AgSb<sub>2</sub> (#164) by r²SCAN+rVV10 => ε″ (interband, 3 eV) 10, ε″ (interband, 5 eV) 2.9
ordered Sn<sub>2</sub>Sb<sub>0.5</sub>As<sub>2.5</sub> (#139) by DFT (r2SCAN) => CIE 1976 lightness 91, a* value 0.00, colour coordinate b* 0.00, colour coordinate C* (CIELAB) 0.00
ScSiSe3 (R-3), electrons by HSE06 + spin-orbit coupling => thermopower S with 1e+18 carriers/cm³ at 300 K -612 μV K⁻¹, thermopower S with 1e+19 carriers/cm³ at 300 K -414 μV K⁻¹, thermopower S with 1e+20 carriers/cm³ at 300 K -216 μV K⁻¹, thermopower S with 1e+21 carriers/cm³ at 300 K -57 μV K⁻¹
SrLi<sub>4</sub>P<sub>2</sub> (#166), vacancy on the Sr sublattice (V<sub>Sr</sub>), optimal growth conditions for forming the defect by r²SCAN with HSE06 band edges (remark: further charges may be stable) => formation energy at the VBM for charge state +2 2.14 eV, formation energy at the VBM for charge state +1 2.58 eV, formation energy at the VBM for charge state 0 2.80 eV, formation energy at the VBM for charge state -2 3.36 eV
Pb<sub>3</sub>ZnS<sub>4</sub> (#12) by DFT (PBEsol) (remark: doubtful) => direction-averaged optical dielectric constant 14.68, static refractive index n(0) averaged over directions 3.832
Mg<sub>2</sub>MoO<sub>7</sub>Se (#4), for T = 300 K by DFT (r2SCAN) => lattice thermal conductivity along the a axis within a single 100 nm grain 1.8 W/m-K, lattice thermal conductivity along the b axis within a single 100 nm grain 1.5 W/m-K, κ<sub>L</sub> ∥ c (within one 100 nm grain) 1.6 W/m-K
Sr3Ti2TaO9 (P-3m1) by r²SCAN+U => volume 12.4 Å3/atom
PdIr<sub>2</sub>Y<sub>3</sub> (#123) by DFT (r2SCAN) => resistivity ρ at 300 K 11.3 uOhm cm